formula & space group & system & functional & remark & result \\
\hline
Mg2Ga2S2Se3 & P-3m1 & - & HSE06+D3(BJ) & - & average electron effective mass 0.17 m_e \\
Cs$_{5}$H$_{3}$Br$_{2}$ & C2/m & - & r²SCAN+rVV10 & - & ΔE$_{f}$ -0.97 eV per atom \\
Ba-Sr-Mg compound BaSrMg$_{2}$ & Cm & - & r2SCAN & - & CIELAB lightness L* 81; color coordinate a* 0.00; CIELAB b* 3; chroma (C*$_{ab}$) 3 \\
In-Ga-Sn compound In$_{4}$GaSn$_{2}$ & R-3m & - & r2SCAN & - & unscreened intraband plasma energy 6.97 eV; smallest principal Drude plasma energy ħω_p 6.46 eV; lowest plasmon frequency 11.92 eV; plasmonic figure of merit −ε′/ε″ at 633 nm 1.3; percentage of solar radiation absorbed by an opaque slab 18 %; visible light transmission (VLT) through a 10 nm film 16 % \\
SbSeO & C2 & ultrathin sheet, 2 layers & HSE06+D3(BJ) & - & VBM depth below vacuum 5.67 eV \\
KVOF$_{3}$ & Pnma & - & r²SCAN+U & - & ΔE$_{f}$ -3.00 eV per atom \\
strontium lanthanum copper selenide SrLaCuSe$_{3}$ & P-1 & neutral vacant Cu site, 36-atom cell, from the pure elements & MACE-MPA-0 (machine-learned potential) & - & E$_{form}$ 0.18 eV \\
Rb3SeS2 & Pbam & - & r²SCAN+rVV10 & - & density 3.71 g cm⁻³; formation energy ΔE$_{cp}$ relative to the most competing phases 2 meV/atom; atomisation energy per atom 3.00 eV per atom \\
Cd3SnS3Se & R3m & on the lattice of Pb3SnS3Se & PET-OMAD-S (machine-learned potential) & - & lowest zone-center optical phonon frequency (negative if imaginary) -42.29 cm-1 \\
beta-TaON & P21/c & Er on Ta's site, in the growth that favours it most & r²SCAN with HSE06 band edges & - & formation energy in the +4 charge state with the Fermi level at the valence band maximum 1.99 eV; formation energy in the +3 charge state with the Fermi level at the valence band maximum 3.50 eV; formation energy in the +2 charge state with the Fermi level at the valence band maximum 3.43 eV; formation energy in the +1 charge state with the Fermi level at the valence band maximum 4.12 eV; formation energy in the -2 charge state with the Fermi level at the valence band maximum 7.09 eV \\
Si$_{2}$TeS$_{3}$ & C2 & - & PET-OMAD-S (machine-learned potential) & - & cell volume per atom 24.9 Å³/atom \\
(100) hafnium(IV) nitride surface & C2/m & terminated by half a plane of Hf over N, from the bulk band edges & HSE06 & - & VBM depth below vacuum 2.65 eV \\
tin monosulfide & Cmcm & - & r²SCAN+rVV10 & - & monolayer electron affinity 3.04 eV; monolayer thickness t (top to bottom atomic plane) 2.96 angstrom; layer strain upon isolation from the bulk -0.2 %; d$_{interlayer}$ (bulk) 5.78 angstrom; minimum interatomic separation between neighbouring layers 3.54 angstrom \\
Pb3Tb14Se24 & C2 & - & r²SCAN+rVV10 & - & modulus of rigidity 32 GPa; E-modulus 83 GPa \\
Ta-W-Mo compound Ta$_{2}$WMo & Fm-3m & - & r2SCAN & doubtful & electronic DOS in a window of about ±0.2 eV centered on the Fermi energy 0.729 states/eV per atom; average v$_{F}$ 6.630 10⁵ m/s \\
W$_{0.75}$Cr$_{0.25}$ & Im-3m & random substitutional alloy & r2SCAN & - & mean nearest-neighbour W–W distance 2.70 angstrom; mean W–Cr NN distance 2.68 angstrom; mean nearest-neighbour Cr–Cr distance 2.66 angstrom \\